DFT results

Ni4ZrSi2 in P42/mnm | r2SCAN | magnitude of the Ni quadrupole coupling constant: 2.37 MHz | Ni NQR frequency ν_NQR (highest line): 1.29 MHz | Si-site V_zz: -1.22 ×10²¹ V/m² | quadrupole asymmetry parameter for silicon: 0.03
Sr3VB3O9 in R-3 | r²SCAN+U | magnitude of the B quadrupole coupling constant: 2.67 MHz | B NQR frequency ν_NQR (highest line): 1.34 MHz
NiIr2Zn4 in I4/mmm | r2SCAN | magnitude of the Zn quadrupole coupling constant: 27.5 MHz | Zn NQR frequency ν_NQR (highest line): 7.95 MHz
Cr2Zn2O7 in C2/c | r²SCAN+U | magnitude of the Cr quadrupole coupling constant: 11.3 MHz | Cr NQR frequency ν_NQR (highest line): 6.52 MHz
Ba2RuAgN in P4/mmm | r²SCAN+rVV10 | magnitude of the Ru quadrupole coupling constant: 254 MHz | Ru NQR frequency ν_NQR (highest line): 76.3 MHz | N-site V_zz: -5.86 ×10²¹ V/m² | quadrupole asymmetry parameter for nitrogen: 0.00 | magnitude of the N quadrupole coupling constant: 2.90 MHz | N NQR frequency ν_NQR (highest line): 2.17 MHz
MoVTa6 in I4/mmm | r2SCAN | magnitude of the Mo quadrupole coupling constant: 1.05 MHz | Mo NQR frequency ν_NQR (highest line): 0.316 MHz
NiMnScSi2 in I-4m2 | r2SCAN | magnitude of the Mn quadrupole coupling constant: 6.57 MHz | Mn NQR frequency ν_NQR (highest line): 1.96 MHz | Ni-site V_zz: 2.14 ×10²¹ V/m² | quadrupole asymmetry parameter for nickel: 0.63 | magnitude of the Ni quadrupole coupling constant: 8.39 MHz | Ni NQR frequency ν_NQR (highest line): 4.46 MHz
GaZn2MgSr in Imm2 | r2SCAN | magnitude of the Mg quadrupole coupling constant: 2.60 MHz | Mg NQR frequency ν_NQR (highest line): 0.769 MHz | Ga-site V_zz: -2.03 ×10²¹ V/m² | quadrupole asymmetry parameter for gallium: 0.83 | magnitude of the Ga quadrupole coupling constant: 8.40 MHz | Ga NQR frequency ν_NQR (highest line): 4.66 MHz
Sr2Ca2Sb2O in I4/mmm | r²SCAN+rVV10 | magnitude of the Ca quadrupole coupling constant: 4.16 MHz | Ca NQR frequency ν_NQR (highest line): 0.891 MHz | Sb-site V_zz: 0.35 ×10²¹ V/m² | quadrupole asymmetry parameter for antimony: 0.00 | magnitude of the Sb quadrupole coupling constant: 4.56 MHz | Sb NQR frequency ν_NQR (highest line): 1.37 MHz
PdCoLa4 in C2/c | r2SCAN | magnitude of the Pd quadrupole coupling constant: 199 MHz | Pd NQR frequency ν_NQR (highest line): 55.7 MHz
Pd(AsF6)Cl in P1 | r²SCAN+rVV10 | magnitude of the Cl quadrupole coupling constant: 52.6 MHz | Cl NQR frequency ν_NQR (highest line): 28.7 MHz
GaPtSr in Pnma | r2SCAN | magnitude of the Ga quadrupole coupling constant: 8.93 MHz | Ga NQR frequency ν_NQR (highest line): 4.69 MHz